First-principles data

Crystal & Space group & System & Method & Remark & Result & measured \\
\hline
CaBi2HfO6 & R3, no. 146 & La_Ca & r2SCAN with HSE06 band edges & - & emission width at 300 K (hole capture at charge -1) 0.55 eV & - \\
CeY2H6 & I4/mmm & - & r²SCAN & - & density 4.76 g/cm³; energy above competing phases 5 meV/atom; cohesive energy 3.67 eV/atom; states at Fermi level 0.36 per eV per atom & - \\
KNa2N9 & C2/m, no. 12 & - & GGA-PBEsol & - & longitudinal speed of sound in a polycrystal 4.098 km/s; transverse speed of sound in a polycrystal 1.807 km/s; elastic Debye temperature 240.2 K & - \\
HfS2 & Fd-3m & - & r²SCAN & - & bulk modulus 48 GPa & HfS2 (P-3m1): bulk modulus = 31.9 GPa \\
CaYCo4 & F-43m, no. 216 & - & r²SCAN & - & nearest neighbours (Co–Co) 2.53 Å; nearest neighbours (Ca–Co) 2.98 Å; nearest neighbours (Y–Co) 2.98 Å & - \\
FeMn4 & I4/m, no. 87 & lattice fixed to that of FeNi4 & MEAM (force field) & - & lowest optical phonon at the zone centre (negative if imaginary) 170.1 cm⁻¹ & - \\
PtCu2Zn5 & I4/mmm & - & r²SCAN & - & colour CIELAB (L*) 85; colour CIELAB (a*) 1; colour CIELAB (b*) 11; colour CIELAB (C*) 11 & - \\
K2LiNp2S6 & C2/m, no. 12 & - & r2SCAN+rVV10 & - & quadrupole coupling size (Li) 0.032 MHz; highest NQR line (Li) 0.016 MHz & - \\
face-centered cubic Ag (110) contact on tetragonal PbTiO3 (100), coincidence cell 2 & - & - & r2SCAN+rVV10 with HSE06 band edges & this method failed a lab check: a barrier's change between two metals on one substrate & electron barrier 0.394 eV; hole barrier 2.46 eV & - \\
Pd4Cu3Ga & Cmmm, no. 65 & Cmmm configuration, 42% heteroatomic pairs & GGA-PBEsol & - & formation energy -0.34 eV per atom & - \\
Pb8Fe3F24 & P-1, no. 2 & - & r2SCAN+U & - & distance to the next valence band of its spin 2.41 eV; distance to the valence top of the other spin 1.81 eV & - \\
Mo4(P4O13)(PO4)(P2O7) & P-1, no. 2 & - & r2SCAN+U & - & energy above hull 21 meV/atom; density 3.45 g/cm³ & - \\